DFT results

Crystal; Space group; Case; Functional; Remark; Result
Cs₂AuMnBr₆; #139; -; HSE06 hybrid DFT; -; "computed widest gap near the Fermi level 1.195 eV; computed gap between filled and empty levels 0.735 eV; largest spin moment on one atom 4.122 μB"
ordered In₀.₅Al₀.₅As₀.₂₅Sb₀.₇₅; #115; -; r²SCAN+SOC; -; mean electron mass 0.06 electron masses
HfTa₂Sn; #11; -; DFT (PBEsol); -; volume 20 Å³ per atom
Na₂Pb₃USe₆; #12; -; r²SCAN+rVV10 shifted to the HSE06 gap; -; "refractive index at 589 nm (at 10° from a) 2.92; refractive index at 589 nm (along b) 3.01; refractive index at 589 nm (at 29° from c) 3.21"
ZrTe5; Cm; -; r²SCAN+rVV10 and r²SCAN; -; "strongest Raman line 80 cm-1; strongest Raman line percent of area 39; strongest Raman line efficiency 620000 ×10⁻⁹ per cm per sr; total Raman efficiency 1.6e+06 ×10⁻⁹ per cm per sr; mean electronic permittivity 21.57"
KTbHgBr₆; #163; -; r²SCAN+rVV10; 4f levels left out; "energy above hull 48 meV/atom; density 4.67 g/cm³; formation energy with spin-orbit coupling -1.542 eV/atom"
LaV0.75Sc0.25O3; P21/c; random alloy; r²SCAN+U; -; "mean nearest neighbour distances (V–O) 2.02 Å; mean nearest neighbour distances (Sc–O) 2.08 Å"
La₂Ni₃IrGe₄; #99; -; r2SCAN meta-GGA; -; computed band gap 0.0 eV
YLu₃Zr₂P₆; #38; biaxially strained by -1.5% in the (010) plane; r2SCAN meta-GGA; -; lowest optical phonon at the zone centre (negative if imaginary) 82.37 cm⁻¹
Nb₄Mn₅Al; #123; -; r2SCAN meta-GGA; metallic, and in good metals electrons carry most of the heat; "bulk over shear modulus 2.05; longitudinal sound speed 6.09 km/s; transverse sound speed 3.31 km/s; mean sound speed 3.69 km/s; Debye temperature 449 K; minimum lattice thermal conductivity 1.2 W/(m K)"
InGaSnF₆; #156; -; r2SCAN meta-GGA; -; "powder d 1.14 pm/V; largest d with pump and harmonic polarised alike 1.74 pm/V; Miller ratio 0.113 pm/V"
AgSO₄; #82; -; HSE06 hybrid DFT; -; computed least direct gap 2.08 eV